DFT results

| formula | theory | result |
|---|---|---|
| tetragonal GeO2(110) with a ZrB2(10-11) overlayer | r2SCAN+rVV10 | shortest distance across 1.48 Å; interface dipole -2.29 eV |
| tetragonal GeO2(101) with a NiSi(011) overlayer, coincidence cell 2 | r2SCAN+rVV10 | shortest distance across 1.62 Å; interface dipole -0.470 eV |
| SrMg2As2(0001) with a TmMg(100) overlayer | r2SCAN+rVV10 | shortest distance across 2.98 Å; interface dipole 0.47 eV |
| trigonal SiO2(10-10) with a CdP2(010) overlayer | r2SCAN+rVV10 | shortest distance across 2.04 Å |
| DyH2(111) with an AuSn(0001) overlayer | r2SCAN+rVV10 | shortest distance across 2.82 Å |